compound & space group & theory & colour CIELAB (L*) & colour CIELAB (a*) & colour CIELAB (b*) & colour CIELAB (C*) \\
\hline
tetragonal Zr$_5$AuIn$_4$ & P4/mmm & DFT (r2SCAN) & 74 & 1 & 2 & 2 \\
rhombohedral Ba$_2$NiAu$_6$Ge & R-3m & DFT (r2SCAN) & 73 & 7 & -3 & 7 \\
tetragonal Sr$_4$IrAu & P4/mmm & DFT (r2SCAN) & 81 & 2 & 7 & 7 \\
Ca3Pa2ZrN6 & C2/m & DFT (r2SCAN) & 52 & -6 & -7 & 10 \\
monoclinic ZrTi$_2$Ni$_4$P$_4$ & Pm & DFT (r2SCAN) & 76 & 0.00 & 2 & 2 \\
monoclinic Y$_2$Pd$_3$Cu$_2$ & C2/m & DFT (r2SCAN) & 77 & 3 & 2 & 3 \\
monoclinic Y$_6$Bi$_3$As$_2$Te & C2/m & r2SCAN+rVV10 & 66 & 4 & -4 & 5 \\
Ni5ZnS & P4/mmm & DFT (r2SCAN) & 83 & -2 & 4 & 4 \\